{"compound": "Nb2NiRuSn2", "space_group": "I-42d", "system": "interstitial H, in the growth that favours it most", "method": "r²SCAN with HSE06 band edges", "ΔEf(q = +1) with the Fermi energy at the VBM [eV]": 0.48, "ΔEf(q = 0) with the Fermi energy at the VBM [eV]": 1.04}
{"compound": "CdInPS", "space_group": "R3m", "system": "Hᵢ, in the growth that favours it most", "method": "r²SCAN+rVV10 with HSE06 band edges", "remark": "further charges may be stable", "ΔEf(q = +1) with the Fermi energy at the VBM [eV]": 0.40, "ΔEf(q = -1) with the Fermi energy at the VBM [eV]": 3.50}
{"compound": "Y(SeO₃)F", "space_group": "P2₁/m", "system": "Fᵢ, in the growth that favours it most", "method": "r²SCAN with HSE06 band edges", "ΔEf(q = 0) with the Fermi energy at the VBM [eV]": 1.49, "ΔEf(q = -1) with the Fermi energy at the VBM [eV]": 2.76}
{"compound": "Mg4ZrN4", "space_group": "P-1", "system": "O on N's site, site 2i at 0.35 0.34 0.49, in the growth that favours it most", "method": "r²SCAN with HSE06 band edges", "remark": "further charges may be stable", "ΔEf(q = +1) with the Fermi energy at the VBM [eV]": -1.92}
{"compound": "LiZn(CO₃)(OH)", "space_group": "Pmn2₁", "system": "Oᵢ, in the growth that favours it most", "method": "r²SCAN with HSE06 band edges", "ΔEf(q = +1) with the Fermi energy at the VBM [eV]": 1.58, "ΔEf(q = 0) with the Fermi energy at the VBM [eV]": 2.83, "ΔEf(q = -1) with the Fermi energy at the VBM [eV]": 5.55, "ΔEf(q = -2) with the Fermi energy at the VBM [eV]": 8.79}
{"compound": "Y₂OS₂", "space_group": "P2₁/c", "system": "Nd(Y), site 4e at 0.36 0.55 0.25, in the growth that favours it most", "method": "r²SCAN with HSE06 band edges", "ΔEf(q = +1) with the Fermi energy at the VBM [eV]": 0.20, "ΔEf(q = 0) with the Fermi energy at the VBM [eV]": 0.29}
{"compound": "CdBe₂Se₃", "space_group": "Fdd2", "system": "v(Se), site 16b at 0.0 0.26 0.14, in the growth that favours it most", "method": "r²SCAN with HSE06 band edges", "remark": "further charges may be stable", "ΔEf(q = +2) with the Fermi energy at the VBM [eV]": -0.61, "ΔEf(q = +1) with the Fermi energy at the VBM [eV]": 0.86, "ΔEf(q = 0) with the Fermi energy at the VBM [eV]": 2.02, "ΔEf(q = -1) with the Fermi energy at the VBM [eV]": 4.74, "ΔEf(q = -2) with the Fermi energy at the VBM [eV]": 7.92}
{"compound": "CdInAsS", "space_group": "R3m", "system": "v(Cd), in the growth that favours it most", "method": "r²SCAN+rVV10 with HSE06 band edges", "remark": "further charges may be stable", "ΔEf(q = -1) with the Fermi energy at the VBM [eV]": 2.43, "ΔEf(q = -2) with the Fermi energy at the VBM [eV]": 2.97}
{"compound": "MgHg3Se4", "space_group": "P-43m", "system": "Hg on Mg's site, in the growth that favours it most", "method": "r²SCAN+rVV10 with HSE06 band edges", "ΔEf(q = +2) with the Fermi energy at the VBM [eV]": 0.17, "ΔEf(q = 0) with the Fermi energy at the VBM [eV]": -0.07}
{"compound": "polar orthorhombic HfO₂", "space_group": "Pca2₁", "system": "Arᵢ, in the growth that favours it most", "method": "r²SCAN with HSE06 band edges", "ΔEf(q = -2) with the Fermi energy at the VBM [eV]": 17.20}
{"compound": "MgCoBO₄", "space_group": "Pnma", "system": "Mg(Co), in the growth that favours it most", "method": "r²SCAN with HSE06 band edges", "remark": "further charges may be stable", "ΔEf(q = -1) with the Fermi energy at the VBM [eV]": 2.84}
{"compound": "ferroelectric orthorhombic ZrO₂", "system": "Pᵢ, in the growth that favours it most", "method": "r²SCAN with HSE06 band edges", "ΔEf(q = +5) with the Fermi energy at the VBM [eV]": -9.56, "ΔEf(q = +4) with the Fermi energy at the VBM [eV]": -6.14, "ΔEf(q = +1) with the Fermi energy at the VBM [eV]": 2.17, "ΔEf(q = 0) with the Fermi energy at the VBM [eV]": 6.47, "ΔEf(q = -1) with the Fermi energy at the VBM [eV]": 9.77}
{"compound": "anatase TiO2", "space_group": "I41/amd", "system": "interstitial Al, in the growth that favours it most", "method": "r²SCAN with HSE06 band edges", "remark": "further charges may be stable", "ΔEf(q = +3) with the Fermi energy at the VBM [eV]": -10.00, "ΔEf(q = +2) with the Fermi energy at the VBM [eV]": -6.40, "ΔEf(q = +1) with the Fermi energy at the VBM [eV]": -2.78}
{"compound": "Ba(ClO₃)₂·H₂O", "space_group": "C2/c", "system": "K(Ba), in equilibrium with the phases into which the crystal would decompose", "method": "r²SCAN with HSE06 band edges", "remark": "further charges may be stable", "ΔEf(q = 0) with the Fermi energy at the VBM [eV]": 1.60, "ΔEf(q = -1) with the Fermi energy at the VBM [eV]": 3.37}
{"compound": "Ca₂LaNbO₆", "space_group": "Pc", "system": "Ce(Ca), site 2a at 0.23 0.25 0.75, in the growth that favours it most", "method": "r²SCAN with HSE06 band edges", "remark": "further charges may be stable", "ΔEf(q = +2) with the Fermi energy at the VBM [eV]": -6.74, "ΔEf(q = +1) with the Fermi energy at the VBM [eV]": -3.25}
{"compound": "Ta₂Ni₃S₈", "space_group": "Pbam", "system": "Sᵢ, in the growth that favours it most", "method": "r²SCAN with HSE06 band edges", "ΔEf(q = +2) with the Fermi energy at the VBM [eV]": 0.08, "ΔEf(q = +1) with the Fermi energy at the VBM [eV]": 0.65, "ΔEf(q = 0) with the Fermi energy at the VBM [eV]": 0.99}
{"compound": "BiSiSe3", "space_group": "R-3", "system": "P on Se's site, in the growth that favours it most", "method": "r²SCAN+rVV10 with HSE06 band edges", "ΔEf(q = 0) with the Fermi energy at the VBM [eV]": 1.04, "ΔEf(q = -1) with the Fermi energy at the VBM [eV]": 1.06}
{"compound": "AsS₂", "space_group": "P2₁", "system": "F(S), site 2a at 0.32 0.51 0.44, in the growth that favours it most", "method": "r²SCAN+rVV10 with HSE06 band edges", "remark": "further charges may be stable", "ΔEf(q = +1) with the Fermi energy at the VBM [eV]": 0.08, "ΔEf(q = 0) with the Fermi energy at the VBM [eV]": 1.39, "ΔEf(q = -1) with the Fermi energy at the VBM [eV]": 2.64}
{"compound": "LiSr₂(CN₂)Br₃", "space_group": "Fd-3m", "system": "v(N), in the growth that favours it most", "method": "r²SCAN with HSE06 band edges", "ΔEf(q = +1) with the Fermi energy at the VBM [eV]": -2.71, "ΔEf(q = 0) with the Fermi energy at the VBM [eV]": 1.52, "ΔEf(q = -1) with the Fermi energy at the VBM [eV]": 6.10, "ΔEf(q = -2) with the Fermi energy at the VBM [eV]": 11.16, "ΔEf(q = -3) with the Fermi energy at the VBM [eV]": 16.88}
{"compound": "C2H5NaO6P2Zn", "space_group": "P21/c", "system": "Cl on O's site, site 4e at 0.38 0.54 0.08, in equilibrium with the phases into which the crystal would decompose", "method": "r²SCAN+rVV10 with HSE06 band edges", "ΔEf(q = +1) with the Fermi energy at the VBM [eV]": -1.66, "ΔEf(q = 0) with the Fermi energy at the VBM [eV]": 2.53, "ΔEf(q = -1) with the Fermi energy at the VBM [eV]": 6.15}
{"compound": "BaCaMgSbP", "space_group": "Cmc2₁", "system": "K(Ba), in the growth that favours it most", "method": "r²SCAN+rVV10 with HSE06 band edges", "ΔEf(q = 0) with the Fermi energy at the VBM [eV]": 1.40, "ΔEf(q = -1) with the Fermi energy at the VBM [eV]": 1.44}
{"compound": "Cu₂MgSiTe₄", "space_group": "I-42m", "system": "Fe(Mg), in the growth that favours it most", "method": "r²SCAN+rVV10 with HSE06 band edges", "remark": "further charges may be stable", "ΔEf(q = +1) with the Fermi energy at the VBM [eV]": 0.84, "ΔEf(q = 0) with the Fermi energy at the VBM [eV]": 0.90, "ΔEf(q = -1) with the Fermi energy at the VBM [eV]": 2.17, "ΔEf(q = -2) with the Fermi energy at the VBM [eV]": 4.17}
{"compound": "Cu2CdGeSe4", "space_group": "Pmn21", "system": "Ge vacancy, in the growth that favours it most", "method": "r²SCAN with HSE06 band edges", "remark": "further charges may be stable", "ΔEf(q = +2) with the Fermi energy at the VBM [eV]": 2.57, "ΔEf(q = 0) with the Fermi energy at the VBM [eV]": 3.27, "ΔEf(q = -1) with the Fermi energy at the VBM [eV]": 3.63, "ΔEf(q = -2) with the Fermi energy at the VBM [eV]": 4.10, "ΔEf(q = -3) with the Fermi energy at the VBM [eV]": 5.31}
{"compound": "Rb4ThMo4O16", "space_group": "C2/c", "system": "Mo on Th's site, in the growth that favours it most", "method": "r²SCAN with HSE06 band edges", "ΔEf(q = +2) with the Fermi energy at the VBM [eV]": -3.34, "ΔEf(q = +1) with the Fermi energy at the VBM [eV]": -1.27, "ΔEf(q = 0) with the Fermi energy at the VBM [eV]": 1.67, "ΔEf(q = -1) with the Fermi energy at the VBM [eV]": 5.53, "ΔEf(q = -2) with the Fermi energy at the VBM [eV]": 10.46}
{"compound": "chalcopyrite BeSnAs₂", "space_group": "I-42d", "system": "As(Sn), in the growth that favours it most", "method": "r²SCAN with HSE06 band edges", "ΔEf(q = +1) with the Fermi energy at the VBM [eV]": 0.39, "ΔEf(q = 0) with the Fermi energy at the VBM [eV]": 0.93}
{"compound": "BiBO₃", "space_group": "P2₁/c", "system": "Pb(Bi), in the growth that favours it most", "method": "r²SCAN with HSE06 band edges", "ΔEf(q = 0) with the Fermi energy at the VBM [eV]": 1.22, "ΔEf(q = -1) with the Fermi energy at the VBM [eV]": 2.07}
{"compound": "zinc-blende BeSe", "space_group": "F-43m", "system": "Li on Be's site, in the growth that favours it most", "method": "r²SCAN with HSE06 band edges", "remark": "further charges may be stable", "ΔEf(q = 0) with the Fermi energy at the VBM [eV]": 1.14, "ΔEf(q = -1) with the Fermi energy at the VBM [eV]": 1.89}
{"compound": "SnHPO₄", "space_group": "P2₁/c", "system": "Cl(O), site 4e at 0.49 0.08 0.77, in equilibrium with the phases into which the crystal would decompose", "method": "r²SCAN+rVV10 with HSE06 band edges", "ΔEf(q = 0) with the Fermi energy at the VBM [eV]": 2.62, "ΔEf(q = -1) with the Fermi energy at the VBM [eV]": 4.28}
{"compound": "novgorodovaite (Ca₂(C₂O₄)Cl₂·2H₂O)", "system": "F(O), site 4h at 0 0.19 0.5, in equilibrium with the phases into which the crystal would decompose", "method": "r²SCAN with HSE06 band edges", "ΔEf(q = +1) with the Fermi energy at the VBM [eV]": -0.44, "ΔEf(q = -1) with the Fermi energy at the VBM [eV]": 5.83}
{"compound": "SnS₂", "space_group": "R-3m", "system": "Al(Sn), site 6c at 0 0 0.44, in the growth that favours it most", "method": "r²SCAN+rVV10 with HSE06 band edges", "ΔEf(q = +1) with the Fermi energy at the VBM [eV]": 0.92, "ΔEf(q = 0) with the Fermi energy at the VBM [eV]": 1.27, "ΔEf(q = -1) with the Fermi energy at the VBM [eV]": 1.96}
{"compound": "monoclinic Cu2GeS3", "space_group": "Cc", "system": "Mg on Cu's site, site 4a at 0 0.08 0, in the growth that favours it most", "method": "r²SCAN with HSE06 band edges", "remark": "further charges may be stable", "ΔEf(q = +1) with the Fermi energy at the VBM [eV]": 0.23, "ΔEf(q = -1) with the Fermi energy at the VBM [eV]": 2.78}
{"compound": "K₂Mg₂AsP", "space_group": "P4mm", "system": "C(P), in the growth that favours it most", "method": "r²SCAN+rVV10 with HSE06 band edges", "ΔEf(q = +1) with the Fermi energy at the VBM [eV]": 2.14, "ΔEf(q = 0) with the Fermi energy at the VBM [eV]": 2.35, "ΔEf(q = -1) with the Fermi energy at the VBM [eV]": 3.55}